r2SCAN+rVV10 gives C₃H₁₀N₉NaO₅ (space group Pc) an elastic constant (C44) of 7.1 GPa, an elastic constant (C55) of 18.4 GPa, an elastic constant (C66) of 4.9 GPa, an elastic constant (C15) of -1.7 GPa, an elastic constant (C25) of -0.8 GPa and an elastic constant (C35) of -3.0 GPa.
MS-PBEl gives Ba1 Cu1 Fe1 Lu1 O5 (space group P4mm) (under uniaxial strain of +0.75% in the [110] direction) (remark: not the ground state) a density of states within about 0.2 eV of the Fermi level of 0.127 states/eV per atom, a spin polarisation near the Fermi level of 15.23 % and a largest spin moment on one atom of 3.960 μB.